Simulation summary

Within PBEsol, Sc₂Cu₂Al₂InSn (Cmmm) is found to have a cell volume of 278.3 Å³ and a number of formula units Z of 2.
Pd₂TeSe₆ (P3̄1m) was studied in r2SCAN+rVV10, where its cell volume (Z = 1) equals 193.0 Å³.